ErNiGa (Pnma, orthorhombic) by r2SCAN => bare plasma frequency ωpl 3.62 eV, vF,rms 3.99 ×10⁵ m/s, ρ0 × λ 15.8 ×10⁻¹⁶ Ω m², minimum plasma frequency 2.90 eV, ħω_p (max) 4.18 eV, ρλ product along the best axis 12.3 ×10⁻¹⁶ Ω m²
Pd7B3 (P63mc, hexagonal) by r2SCAN => bare plasma frequency ωpl 3.30 eV, vF,rms 3.75 ×10⁵ m/s, ρ0 × λ 19.2 ×10⁻¹⁶ Ω m², minimum plasma frequency 2.64 eV, ħω_p (max) 4.32 eV, ρλ product along the best axis 12.0 ×10⁻¹⁶ Ω m²
K3Na4Hg4 (Immm, orthorhombic) by r2SCAN => bare plasma frequency ωpl 2.39 eV, vF,rms 4.58 ×10⁵ m/s, ρ0 × λ 42.6 ×10⁻¹⁶ Ω m², minimum plasma frequency 1.69 eV, ħω_p (max) 2.70 eV, ρλ product along the best axis 34.4 ×10⁻¹⁶ Ω m²
La4YMg2 (R-3m) by r2SCAN => bare plasma frequency ωpl 2.64 eV, vF,rms 2.89 ×10⁵ m/s, ρ0 × λ 21.4 ×10⁻¹⁶ Ω m², minimum plasma frequency 2.32 eV, ħω_p (max) 2.79 eV, ρλ product along the best axis 19.1 ×10⁻¹⁶ Ω m²